Computed values

Calculations on MnS2O6F2 (P-3) with r2SCAN+rVV10 yield a unit cell volume of 150.0 Å³, a number of atoms in the cell of 11 and a volume per atom of 13.64 Å³.
Calculations on CdGeAs2 (Ama2) with DFT (PBEsol) yield a cell volume V (Z = 8) of 813.5 Å³.
With r2SCAN meta-GGA, we obtain for Rh3Al2Sn (P4/mmm) a unit cell volume (Z = 1) of 86.70 Å³.
With r2SCAN+rVV10, we obtain for CsAuTe3 (C2/c) a volume of the conventional unit cell of 750.8 Å³, a number of atoms in the cell of 20 and a volume per atom of 37.54 Å³.
Calculations on PbBrI (P21/m) with r2SCAN+rVV10 yield a cell volume V (Z = 2) of 237.1 Å³.
With r2SCAN meta-GGA, we obtain for LiBa4Bi3O12 (Im-3m) a conventional cell volume of 614.4 Å³ and a number of atoms in the cell of 40.
Calculations on V5CN4 (I4/m) with GFN1-xTB (tight binding) yield a volume of the conventional unit cell of 167.3 Å³ and a number of formula units Z of 2.
Calculations on RbCuTe (P6_3/mmc) with PET-OMat-S+D3(BJ) (machine-learned potential) yield a unit-cell volume of 178.9 Å³ and a number of atoms in the cell of 6.